r2SCAN with spin–orbit coupling run on CdSe (R3m) (remark: The undoped crystal's own electrons and holes change the coefficient by 10 μV/K or more up to 10¹⁸ per cm³ at 900 K, and the second set's often at heavier doping and lower temperature too. Those values hang on the gap, and on giving electrons and holes the same relaxation time. r2SCAN usually makes a gap too narrow. HSE06 gives these bands a gap of 1.44 eV) finished: intrinsic Seebeck coefficient at 600 K with DOS scattering = -830 μV/K, intrinsic Seebeck coefficient at 900 K with DOS scattering = -547 μV/K
r2SCAN+rVV10 run on tetragonal AlIn₂As₃ (I4̄m2, tetragonal), neutral missing arsenic atom, site 2c at 0 0.5 0.25, As-rich finished: formation energy before relaxation = 3.25 eV
r2SCAN+rVV10 run on 2L-TiOCl finished: reversible work of separation per unit interface area = 0.224 J m⁻², ks = 18.8 GPa/nm, vertical separation Δz from the lower layer's top atom to the upper layer's bottom atom = 2.636 Å
r2SCAN run on tetragonal Ga₃RhTi₄ (P4/mmm, tetragonal) finished: EFG tensor eigenvalue Vzz for Rh = -8.30 ×10²¹ V/m², η of the EFG at Rh = 0.00